{"compound": "Ag₃Au₄Sn₂", "space_group": "P-1, triclinic", "method": "r2SCAN", "PDOS(E_F) of silver 4d orbitals per eV per atom of Ag": 0.037, "PDOS(E_F) of gold 5d orbitals per eV per atom of Au": 0.060, "PDOS(E_F) of tin 5s orbitals per eV per atom of Sn": 0.080, "PDOS(E_F) of tin 5p orbitals per eV per atom of Sn": 0.36}
{"compound": "CaYAl₃O₇", "space_group": "P2₁, monoclinic", "method": "r2SCAN", "shear modulus [GPa]": 55.5, "Young's modulus [GPa]": 145, "Poisson's ratio σ": 0.30, "ρ [g/cm^3]": 3.59, "bulk modulus of elasticity [GPa]": 122, "elastic anisotropy index Aᵁ": 0.72}
{"compound": "BaPt₂SnAs", "space_group": "P2₁/m, monoclinic", "method": "r2SCAN", "V_zz(Ba) [×10²¹ V/m²]": -5.11, "EFG asymmetry parameter η at the Ba site": 0.20, "Ba quadrupolar coupling constant C_Q (absolute value) [MHz]": 29.2, "highest Ba NQR frequency [MHz]": 14.7, "V_zz(Sn) [×10²¹ V/m²]": 4.31, "EFG asymmetry parameter η at the Sn site": 0.04}
{"compound": "L12 ScGa3", "space_group": "Pm-3m", "method": "r2SCAN", "bulk resistivity at room temperature [uOhm cm]": 13}
{"compound": "tetragonal BaTe₂(112) on a cubic BaTe(100) substrate", "method": "r2SCAN+rVV10", "separation work [J m-2]": 0.482, "closest atomic contact across the interface [Å]": 3.40, "interface dipole Δ [eV]": 0.306}
{"compound": "La8NiIr3Au4", "space_group": "R-3m", "method": "r2SCAN", "real part of the dielectric function at 633 nm": -12, "dielectric loss factor ε″ at 633 nm wavelength": 17}
{"compound": "K₅SnBi₃", "space_group": "P2₁/c, monoclinic", "method": "r2SCAN+rVV10", "V_zz(Sn) [×10²¹ V/m²]": -5.52, "EFG asymmetry parameter η at the Sn site": 0.54}
{"compound": "Ti₄InBiN₂", "space_group": "P-6m2, hexagonal", "method": "HSE06", "density of states within about 0.4 eV of the Fermi energy [states/eV per atom]": 0.469}
{"compound": "CsDyCdSe₃", "space_group": "Cmcm, orthorhombic", "method": "r2SCAN+rVV10", "electron effective mass [mₑ]": 0.56}
{"compound": "Pt₂AuIn₂", "space_group": "P4/mbm, tetragonal", "method": "r2SCAN", "distance between the nearest platinum and indium atoms [Å]": 2.69, "distance between the nearest platinum and gold atoms [Å]": 2.83}
{"compound": "ZrMo₂/O-terminated diamond(110) Schottky junction", "method": "r2SCAN with HSE06 band edges", "remark": "this method failed its lab check", "barrier height Φ_Bn [eV]": 3.35, "barrier height Φ_Bp [eV]": 1.94}
{"compound": "PbGeSi₃", "space_group": "C2/m, monoclinic", "system": "using the SnGeSi₃ cell parameters", "method": "PBEsol", "computed bandgap energy [eV]": 0.0}
{"compound": "Fr5IBr4", "space_group": "Immm", "method": "r2SCAN+rVV10", "V_zz(I) [×10²¹ V/m²]": -2.39, "EFG asymmetry parameter η at the I site": 0.97, "I quadrupolar coupling constant C_Q (absolute value) [MHz]": 39.8, "highest I NQR frequency [MHz]": 10.6}
{"compound": "GeNbTe", "space_group": "P4/nmm, tetragonal", "method": "r2SCAN+rVV10", "imaginary part of the interband dielectric function at 0.5 eV": 23, "imaginary part of the interband dielectric function at 0.75 eV": 13, "imaginary part of the interband dielectric function at 1 eV": 8.1, "imaginary part of the interband dielectric function at 1.25 eV": 6.4, "imaginary part of the interband dielectric function at 1.5 eV": 7.4, "imaginary part of the interband dielectric function at 2 eV": 11}
{"compound": "FeAl₃N₄", "space_group": "P6₃mc, hexagonal", "system": "(0001) face", "method": "r2SCAN", "remark": "may be polar", "γ_surf [J m-2]": 2.4}
{"compound": "Na₄Ga₃Si₃O₁₂Cl", "space_group": "P-43n, cubic", "system": "T/K = 300", "method": "r2SCAN", "third-order force as a percentage of the second-order force for classical thermal displacements": 15, "4ph percentage of the scattering rate of heat-carrying modes": 13, "percentage contribution of tunneling to thermal conductivity": 10}
{"compound": "CaAl2O4", "space_group": "P21/c", "system": "at 300 K", "method": "r2SCAN", "phonon frequency below which 50% of the heat is carried for a grain size of 100 nm [cm-1]": 82, "phonon frequency below which 90% of the heat is carried for a grain size of 100 nm [cm-1]": 372}
{"compound": "Ba₂BiSe₄", "space_group": "Pbam, orthorhombic", "method": "r2SCAN+rVV10", "imaginary part of the interband dielectric function at 3 eV": 5.9, "imaginary part of the interband dielectric function at 5 eV": 5.5}
{"compound": "trigonal TiSe₂(0001) on a rock-salt MgO(100) substrate", "method": "r2SCAN+rVV10", "remark": "this method failed a lab check: work of separation", "separation work [J m-2]": 0.417}
{"compound": "Ca₂BiInS₅", "space_group": "Cmc2₁, orthorhombic", "system": "at p = 4 GPa", "method": "r2SCAN", "electron effective mass [mₑ]": 0.31}
{"compound": "La2CuAl", "space_group": "Imm2", "method": "r2SCAN", "L* value": 82, "a* coordinate in CIELAB color space": 2, "b* (CIELAB color)": 2, "C*_ab": 3}
{"compound": "Ni₂FeGa", "space_group": "Fm-3m, cubic", "system": "(110) face", "method": "r2SCAN", "γ_surf [J m-2]": 1.7}
{"compound": "TaAl₆", "space_group": "C2/m, monoclinic", "method": "PBEsol", "ρ [g/cm^3]": 4.976, "average nearest-neighbour interatomic distance [Å]": 2.758, "cell parameter a [Å]": 9.582, "lattice constant b [Å]": 2.838, "lattice parameter c [Å]": 8.542, "conventional-cell β [deg]": 99.91}
{"compound": "LaPtBi", "space_group": "P6₃mc, hexagonal", "method": "HSE06", "computed band gap with SOC [eV]": 0.00}